According to DD-RSH-CAM, CsHg2Br5 (P21/m) has a calculated fundamental gap at the DD-RSH-CAM level of 4.19 eV.